Within r²SCAN with spin–orbit coupling, valence-band holes in Na$_{2}$CuP in Cmcm, No. 63 (remark: The undoped crystal's own electrons and holes change the coefficient by 10 μV/K or more up to 10¹⁹ per cm³ at 900 K, and the second set's often at heavier doping and lower temperature too. Those values hang on the gap, and on giving electrons and holes the same relaxation time. r2SCAN usually makes a gap too narrow. HSE06 gives these bands a gap of 1.31 eV) is found to have a S (900 K, doping 1e+18 cm⁻³) of 142 μV K⁻¹, a S (900 K, doping 1e+19 cm⁻³) of 516 μV K⁻¹, a S (900 K, doping 1e+20 cm⁻³) of 335 μV K⁻¹ and a S (900 K, doping 1e+21 cm⁻³) of 148 μV K⁻¹. Negative charge carriers (e⁻) in Mg$_{2}$SnS$_{4}$ in Pnma, No. 62 was studied in r²SCAN with spin–orbit coupling, where its S (900 K, doping 1e+18 cm⁻³) equals -698 μV K⁻¹, its S (900 K, doping 1e+19 cm⁻³) equals -500 μV K⁻¹, its S (900 K, doping 1e+20 cm⁻³) equals -302 μV K⁻¹ and its S (900 K, doping 1e+21 cm⁻³) equals -110 μV K⁻¹.